orthorhombic BiLaSe3 (Pnma, No. 62)
functional: r2SCAN+rVV10
mean La Bader volume: 21.6 Å³
mean Bi Bader volume: 23.3 Å³
mean Se Bader volume: 30.5 Å³

amorphous Ti–O (33.3 at.% Ti and 66.7 at.% O), native oxygen interstitial, avg. over sites
functional: HSE06
remark: this method failed its lab check; a learned potential made the glass
effective U for charge state 0: 0.97 eV
effective U for charge state -1: -1.44 eV

hexagonal Mo5V2NbLi4N12 (P-6, No. 174)
functional: r2SCAN
mass per unit volume: 6.43 g cm⁻³
cohesion energy: 5.41 eV atom⁻¹
DOS at EF: 0.155 per eV per atom

SrPdF6 (R-3m)
functional: HSE06
calculated band gap: 4.23 eV

tetragonal MnW2B2 (P4/mbm, No. 127)
functional: r2SCAN
reflectance at 450 nm: 49 %
reflectance at 550 nm: 53 %
reflectance at 633 nm: 57 %
reflectance at 650 nm: 57 %

CH4O7P2Pu (P-1)
functional: r2SCAN+rVV10
me* (DOS): 22 m0
Nc at 300 K: 2.5e+21 cm⁻³
ΔE to next CB (same spin): 0.00 eV
energy distance to the bottom of the conduction band of opposite spin: 0.92 eV
mh*: 17 m0
density of states effective mass of holes: 8.5 m0

sulvanite-type copper tantalum sulfide (P-43m, No. 215), (311) surface
functional: r2SCAN
remark: may be polar
surface energy σ: 0.68 J m⁻²

monoclinic Mo2Zr2C3 (C2/m, No. 12)
functional: r2SCAN
mass per unit volume: 7.40 g cm⁻³
energy relative to competing phases: 6 meV/atom
cohesion energy: 7.12 eV atom⁻¹
DOS at EF: 0.43 per eV per atom